Formula & Space group & Method & Density [g/cm³] & Energy above competing phases [meV/atom] & Cohesive energy [eV/atom] \\
\hline
AsCsKP$_{2}$ & Fmmm & r2SCAN meta-GGA & 3.00 & 24 & 2.79 \\